First-principles data

Tb5Ni2In4 [No. 55]
functional: DFT-r2SCAN
unit cell volume: 513.3 Å³
number of atoms in the cell: 22

WP2 [Cmc21]
functional: DFT-PBE
unit cell volume: 178.9 Å³
number of formula units Z: 4

Lu2AlGaO6 [No. 8]
functional: DFT-PBEsol
unit cell volume: 240.8 Å³
number of formula units Z: 2
volume per atom: 12.04 Å³

AuIn2 [No. 160]
functional: PET-OMAD-S (machine-learned potential)
unit cell volume (hexagonal axes, 9 atoms): 203.8 Å³
volume per atom: 22.65 Å³

Ag2Cu2TiTe4 [No. 121]
functional: DFT-PBEsol
unit cell volume (Z = 2): 458.2 Å³
volume per atom: 25.46 Å³

Zn3Mn2Si4O14 [No. 15]
functional: r2SCAN+U
unit cell volume (Z = 4): 1042 Å³

VH2 [I4/mmm]
functional: DFT-r2SCAN
unit cell volume: 39.60 Å³
number of formula units Z: 2
volume per atom: 6.600 Å³

SnGe6Si [No. 156]
functional: GFN1-xTB (tight binding)
unit cell volume: 199.6 Å³
number of formula units Z: 1
volume per atom: 24.95 Å³

SiO2 [I4/mcm]
functional: DFT-r2SCAN
unit cell volume: 154.9 Å³
number of formula units Z: 4

HgZn4Se2Te3 [R3m]
functional: PET-OMat-S+D3(BJ) (machine-learned potential)
unit cell volume (hexagonal axes, 30 atoms): 817.3 Å³

HfTaMoC3 [No. 156]
functional: DFT-PBEsol
unit cell volume: 66.19 Å³
number of atoms in the cell: 6

Ti3Pt5 [No. 123]
functional: DFT-r2SCAN
unit cell volume (Z = 1): 125.0 Å³
volume per atom: 15.62 Å³

layered LiRhO2
functional: PW91
unit cell volume (hexagonal axes): 117.2 Å³
number of formula units Z: 3
volume per atom: 9.768 Å³

Cs3As [P63cm]
functional: r2SCAN+rVV10
unit cell volume (Z = 6): 1091 Å³
volume per atom: 45.44 Å³

W2MoIrO8 [No. 35]
functional: PW91
unit cell volume (24 atoms): 271.1 Å³

MgYNi2P2 [No. 164]
functional: HSEsol
unit cell volume (6 atoms): 90.39 Å³